Within DFT-r2SCAN, AgRuLa2N (P4/mmm, tetragonal) is found to have a ρλ along the worst axis of 18.7 ×10⁻¹⁶ Ω m². Within DFT-r2SCAN, RuCa2P4 (P2_1/c, monoclinic) is found to have a principal EFG component Vzz at the Ca site of 1.61 ×10²¹ V/m², a calcium electric field gradient (EFG) asymmetry parameter of 0.72, a magnitude of the Ca quadrupole coupling constant of 1.59 MHz, a highest Ca NQR frequency of 0.322 MHz, a principal EFG component Vzz at the Ru site of 12.2 ×10²¹ V/m² and a ruthenium electric field gradient (EFG) asymmetry parameter of 0.15.